DFT results

formula  theory  remark  vibrational entropy at 300 K [k_B per atom]  zero-point energy [meV/atom]
melt-quenched amorphous indium zinc magnesium gallium oxide (Zn/(In+Zn+Mg+Ga) = 0.2, Mg/(In+Zn+Mg+Ga) = 0.19, Ga/(In+Zn+Mg+Ga) = 0.05)  r2SCAN+rVV10  a learned potential made the glass  2.57  61.7